First-principles data

compound	symmetry	method	result
LiMnRuBr6	P312, no. 149	r2SCAN+U+rVV10	unit-cell volume (9 atoms) 215.7 Å³
Cs3OCl	P63/mmc, no. 194	SevenNet-l3i5 (machine-learned potential)	volume of the conventional unit cell (10 atoms) 384.1 Å³
manganese chromite (MnCr2O4)	F-43m, no. 216	SevenNet-0 (machine-learned potential)	cell volume V 635.4 Å³; number of formula units Z 8
Pb6STe5	C2/m, no. 12	DFT-PBEsol	unit cell volume (Z = 2) 763.5 Å³
BaCu2Ge2	C2/m	DFT (r2SCAN)	unit cell volume (Z = 2) 216.8 Å³
Sr3PbSn2O9	P-3m1, no. 164	DFT (r2SCAN)	conventional cell volume 210.1 Å³; number of atoms in the cell 15
CaAg2	P6/mmm, no. 191	SevenNet-0 (machine-learned potential)	unit cell volume 72.38 Å³; number of atoms in the cell 3
ScRe5	C2/m, no. 12	HISS	volume of the conventional unit cell (12 atoms) 180.5 Å³
Ce2Sn3As5	R-3m	DFT (r2SCAN)	volume of the unit cell (hexagonal axes) 1542 Å³; number of atoms in the cell 60
YPdCd4	F-43m, no. 216	PET-MAD-S 1.6 (machine-learned potential)	unit cell volume (Z = 4) 501.4 Å³
Lu3Be2Si3	Cmcm	DFT-PBEsol	unit cell volume 537.0 Å³; number of formula units Z 4; volume per atom 16.78 Å³
KBaB5O9	P21/c, no. 14	r2SCAN+D3	volume of the conventional unit cell (64 atoms) 781.4 Å³; volume per atom 12.21 Å³